First-principles data

When ScCoPtGa(110) (F-43m, cubic) (4.3 Å thick) is calculated with PBEsol+DMFT, the Sommerfeld coefficient is 7.016 mJ/(mol K²). We ran PBEsol+DMFT on TiIrNiZn (I-4m2, tetragonal) and found that its Sommerfeld coefficient is 3.840 mJ/(mol K²). We ran PBEsol+DMFT on the (11-20) surface of PdNiCu2 (R-3m) (3.9 Å film) and found that its Sommerfeld coefficient is 24.752 mJ/(mol K²). We ran PBEsol+DMFT on Co2Cu2Ni (C2/m) and found that its Sommerfeld coefficient is 110.70 mJ/(mol K²). When NbTaW2Si2 (Fmm2, orthorhombic) (keeping the HfTaW2Si2 lattice) is calculated with PBEsol+DMFT, the Sommerfeld coefficient is 12.708 mJ/(mol K²). We ran PBEsol+DMFT on NaRuO3 (P21/m, monoclinic) and found that its Sommerfeld coefficient is 17.465 mJ/(mol K²). We ran PBEsol+DMFT on Ni8Sn (I4/mmm, tetragonal) and found that its Sommerfeld coefficient is 82.332 mJ/(mol K²). We ran PBEsol+DMFT on ScNi4Ga (Cmmm, orthorhombic) and found that its Sommerfeld coefficient is 10.104 mJ/(mol K²). When GdPd2In (Fm-3m) is calculated with PBEsol+DMFT, the Sommerfeld coefficient is 5.548 mJ/(mol K²). We ran PBEsol+DMFT on Ru2Ag (P-6m2, hexagonal) and found that its Sommerfeld coefficient is 10.134 mJ/(mol K²). We ran PBEsol+DMFT on Ta2Co6B(111) (Fm-3m, cubic) (4.2 Å thick) and found that its Sommerfeld coefficient is 68.445 mJ/(mol K²). When CrFe (Pmma, orthorhombic) is calculated with PBEsol+DMFT, the Sommerfeld coefficient is 12.224 mJ/(mol K²).